When Sr7CaCo4Fe4O24 (R3m) is calculated with r²SCAN+U, the cell volume per atom is 11.2 Å3/atom.
We ran HSE06 hybrid DFT on Cd4AsTe2I (I-42m) and found that its calculated lowest direct bandgap is 1.51 eV, its calculated fundamental gap including spin–orbit effects is 1.27 eV and its calculated lowest direct energy gap with spin–orbit effects is 1.27 eV.
We ran r2SCAN meta-GGA on Pr3Si2S8I (C2/c) and found that its m_h* (15° from a*) is 0.68 m0, its hole effective mass at 15° from the c axis is 2.9 m0 and its hole effective mass along b is 3.2 m0.
We ran DFT (PBEsol) on Ag5Al4 (P-1) (+0.75% uniaxial strain along [001]) and found that its density of states within about 0.2 eV of the Fermi energy is 0.214 states/eV per atom, its strain energy E_s is 0.342 meV atom⁻¹ and its uniaxial stress (+ tensile, − compressive) is 1.017 GPa.
We ran r2SCAN meta-GGA on Co substituting for Al (next to 1 N) in In6Al2N5P3 (P1) (1 in 4) and found that its lattice parameter a is 3.651 Å, its unit-cell parameter b is 7.028 Å, its c lattice constant is 11.33 Å, its ⟨d_NN⟩ at the dopant site is 1.870 Å and its volume change per atom is -1.764 %.
We ran r2SCAN meta-GGA on Ba4AlSbO8 (Cmmm) and found that its vibrational Helmholtz free energy at 50 K is 54 meV atom⁻¹, its vibrational Helmholtz free energy at 100 K is 51 meV atom⁻¹, its vibrational Helmholtz free energy at 200 K is 39 meV atom⁻¹, its vibrational Helmholtz free energy at 298 K is 19 meV atom⁻¹, its vibrational Helmholtz free energy at 600 K is -83 meV atom⁻¹ and its vibrational Helmholtz free energy at 1000 K is -275 meV atom⁻¹.
When Ga2Se6Zn3 (R3) (under uniaxial strain of +2% in the [0001] direction) is calculated with r2SCAN meta-GGA, the wavenumber of the lowest-lying optical phonon at the Brillouin zone centre (negative if imaginary) is 56.18 cm^-1, the one-third of the trace of the high-frequency dielectric tensor is 6.486 and the long-wavelength refractive index n_∞ averaged over polarisation directions is 2.547.
We ran r2SCAN meta-GGA on Co5MgTi4 (P4/mmm) and found that its fractional change in magnetic moment per fractional change in volume is 2.16 and its bulk modulus (K) is 128 GPa.
When mobile electrons in barium hexathiodiphosphate(IV) (P21/c) is calculated with r²SCAN + spin-orbit coupling, the thermopower at 900 K for a doping level of 1e+18 cm⁻³ is -751 uV/K, the thermopower at 900 K for a doping level of 1e+19 cm⁻³ is -553 uV/K, the thermopower at 900 K for a doping level of 1e+20 cm⁻³ is -354 uV/K and the thermopower at 900 K for a doping level of 1e+21 cm⁻³ is -158 uV/K.
When CCeFe2Ge (Cmcm) is calculated with r2SCAN meta-GGA, the largest local moment is 2.26 μB, the μ_0M_s is 0.00 T, the magnitude of the spin polarization at the Fermi level is 0.00 % and the magnetic energy difference ΔE = E_other − E_FM (lowest-energy other order) is -130 meV per magnetic atom.
We ran PBEsol+D3 on AlAuS2 (C2/c) (ε_biax = -1.5% in the (001) plane) and found that its strain energy E_s is 3.527 meV atom⁻¹ and its average in-plane stress (tensile positive) is -1.954 GPa.
When a vacancy of Te next to interstitial H in ZnTe (F-43m) is calculated with HSE06 hybrid DFT (remark: the host may rearrange around v_Te–H_i(-1); v_Te–H_i can rearrange into a lower defect), the M_tot (q = -1) is 0 μB.
We ran r²SCAN+rVV10 on Ga4Sb2SeSn (I-42m) (calculated at 300 K) and found that its cubic-to-harmonic force ratio in percent at classical thermal displacements is 18, its percent 4-phonon contribution to τ⁻¹ of heat-carrying phonons is 13 and its off-diagonal contribution to lattice thermal conductivity in percent is 1.
We ran r²SCAN+rVV10 on CdLiNaTe2 (P3m1) and found that its 4d-projected electron count per Cd site in the occupied bands is 10, its Cd 4d-band center vs. VBM (occupied states) is -8.35 eV, its 5s-projected electron count per Te site in the occupied bands is 1.8, its Te 5s-band center vs. VBM (occupied states) is -10.32 eV, its 5p-projected electron count per Te site in the occupied bands is 5.2 and its Te 5p-band center vs. VBM (occupied states) is -1.60 eV.
We ran r²SCAN+rVV10 on LaCO (C2/m) and found that its ρ is 5.40 g/cm^3, its energy relative to competing phases is 49 meV atom⁻¹ and its E_coh per atom is 7.08 eV atom⁻¹.
When GaRe4Ti5 (P4/mmm) is calculated with r2SCAN meta-GGA, the absorption cross section per unit volume of a small sphere in water from 400 to 700 nm is 9.6 μm²/μm³ and the absorption cross section per unit volume of a small sphere in water from 700 to 1350 nm is 5.6 μm²/μm³.
We ran HSE06 hybrid DFT on cadmium(II) selenide (F-43m) and found that its calculated spin-orbit-corrected bandgap E_g is 1.40 eV. When it is measured, the band gap is 1.7 eV (zincblende, 300 K).
We ran r²SCAN + spin-orbit coupling on mobile electrons in AsBeNa (P63/mmc) and found that its maximum power factor per unit relaxation time (PF/τ) for Seebeck magnitudes ≥ 100 μV/K at room temperature is 27 ×10¹⁰ W/(m K² s).
When a Zn-on-Cu antisite in stannite-type copper zinc tin sulphide is calculated with r²SCAN with HSE06 band edges, the (+/0) donor level above the valence band is 1.14 eV and the (+/0) donor level below the conduction band is 0.02 eV.
When GeNb3S6 (P63/mcm) is calculated with r2SCAN meta-GGA, the dω_max/dP is 3.4 cm-1/GPa, the γ_i of the highest-frequency mode is 0.56, the minimum of −∂ln ω_i/∂ln V over modes with ω_i ≥ 50 cm-1 is 0.08 and the volumetric elastic modulus is 66 GPa.
When Al9La11Zn4 (Cmmm) is calculated with r2SCAN meta-GGA, the DOS at E_F is 0.59 per eV per atom.
When a N-on-O antisite in AlNO2Zn2 (Cmc21) is calculated with HSE06 hybrid DFT, the (+/0) donor level above the valence band is 0.29 eV, the (+/0) donor level below the conduction band is 3.02 eV, the (0/-) acceptor level above the valence band is 1.22 eV and the (0/-) acceptor level below the conduction band is 2.10 eV.
When holes in disodium calcium diphosphate (P-1) is calculated with r²SCAN + spin-orbit coupling (remark: The holes are so heavy that they may hop rather than move in bands, which the calculation assumes), the thermopower at 900 K for a doping level of 1e+18 cm⁻³ is 888 uV/K, the thermopower at 900 K for a doping level of 1e+19 cm⁻³ is 689 uV/K, the thermopower at 900 K for a doping level of 1e+20 cm⁻³ is 491 uV/K and the thermopower at 900 K for a doping level of 1e+21 cm⁻³ is 292 uV/K.
When La2NiPdO6 (R-3) is calculated with r²SCAN+U, the Pd–O nearest-neighbor distance is 2.01 Å, the Ni–O nearest-neighbor distance is 2.03 Å and the La–O nearest-neighbor distance is 2.39 Å.